DFT results

## HfZrO4 [Pc], Si on Hf's site next to Ta on Hf's site, an ordered alloy
hybrid DFT (HSE06) results
remark: some electrons of Si_Hf–Ta_Hf(-2) may be the host's own; some electrons of Si_Hf–Ta_Hf(-4) may be the host's own; Si_Hf–Ta_Hf(-4) may not be converged
transition level ε(2-/4-) measured from the VBM: 5.33 eV
transition level ε(2-/4-) measured down from the CBM: 0.26 eV

## B2Co5Mg2Si (110) [#127], spin-restricted
DFT (r2SCAN) results
work function: 4.43 eV